DFT results

We ran PET-OMat-S (machine-learned potential) on V$_2$RhCo (space group P4/mmm) and found that its conventional cell volume is 50.90 Å³ and its number of atoms in the cell is 4. When TiNb$_2$Rh$_3$ (space group P4/mmm) is calculated with r2SCAN meta-GGA, the conventional cell volume (Z = 1) is 92.04 Å³. We ran r2SCAN-L on Hf$_3$NbCN$_3$ (space group Pmm2) and found that its conventional cell volume is 92.75 Å³ and its number of formula units Z is 1. When SrPdO$_3$ (space group Cmcm) is calculated with DFT-LDA, the conventional cell volume (Z = 4) is 234.6 Å³. When PbGeS$_4$ (space group Cmmm) is calculated with SevenNet-0 (machine-learned potential) (remark: doubtful: it relaxed to a cell whose proportions differ from the given one's by over 8%), the conventional cell volume is 293.5 Å³ and the number of formula units Z is 2. When CdPSeS2 (space group C2/m) is calculated with DFT-LDA, the conventional cell volume is 445.5 Å³ and the number of formula units Z is 4. When MoWSe$_4$ (space group P-6m2) is calculated with PBE+D3(BJ), the conventional cell volume is 118.4 Å³ and the number of formula units Z is 1. When ytterbium borate (space group R-3c) is calculated with SevenNet-l3i5 (machine-learned potential), the conventional cell volume (hexagonal axes, Z = 6) is 377.6 Å³. We ran DFT (PBEsol) on TlNaNiF$_4$ (space group I4mm) and found that its conventional cell volume is 203.3 Å³, its number of atoms in the cell is 14 and its volume per atom is 14.52 Å³. We ran DFT (PBE) on ZnHgSSe (space group P3m1) and found that its conventional cell volume is 99.72 Å³ and its number of formula units Z is 1. We ran rVV10 on NbMoSe$_4$ (space group Cm) and found that its conventional cell volume (12 atoms) is 262.4 Å³ and its volume per atom is 21.87 Å³. When Pt$_2$Pd$_2$GeSn (space group Pmmm) is calculated with SCAN, the conventional cell volume is 104.8 Å³ and the number of formula units Z is 1. When boron nitride (space group F-43m) is calculated with MS2, the conventional cell volume is 46.72 Å³ and the number of atoms in the cell is 8. We ran LDA+SOC on 3R-MoS2 (space group R3m) and found that its conventional cell volume (hexagonal axes, Z = 3) is 152.1 Å³. When AlCu (space group R-3m) is calculated with EAM (force field) (remark: doubtful: it relaxed to a cell whose proportions differ from the given one's by over 8%), the conventional cell volume (hexagonal axes, Z = 3) is 86.50 Å³. We ran HSE06 hybrid DFT on LuO3 (space group Cmcm) and found that its conventional cell volume (16 atoms) is 185.9 Å³. We ran DFT (PBEsol) on CdHgZn$_2$S$_3$Se (space group Cm) and found that its conventional cell volume is 364.4 Å³ and its number of atoms in the cell is 16. We ran r2SCAN meta-GGA on CsTa14W2Si16N40 (space group Amm2) and found that its conventional cell volume (Z = 2) is 1897 Å³ and its volume per atom is 12.99 Å³. When Zr$_4$Ni$_8$AlGaSb$_2$ (space group C2/m) is calculated with HSE06 hybrid DFT, the conventional cell volume is 481.5 Å³, the number of atoms in the cell is 32 and the volume per atom is 15.05 Å³. When MgHg3Se4 (space group Amm2) is calculated with DFT (PBEsol), the conventional cell volume (16 atoms) is 452.9 Å³ and the volume per atom is 28.30 Å³. When KFe$_2$As$_2$ (space group I4/mmm) is calculated with PET-OMat-S (machine-learned potential), the conventional cell volume is 199.6 Å³ and the number of atoms in the cell is 10. When Pb$_2$Hg$_2$Se$_3$Te (space group P3m1) is calculated with SevenNet-l3i5 (machine-learned potential), the conventional cell volume is 294.1 Å³ and the number of formula units Z is 1. We ran r2SCAN+rVV10 on FeIn$_2$SiSe$_6$ (space group C2) and found that its conventional cell volume (160 atoms) is 4234 Å³. When CrNiC (space group Pmn2$_1$) is calculated with r2SCAN meta-GGA, the conventional cell volume is 61.26 Å³ and the number of atoms in the cell is 6.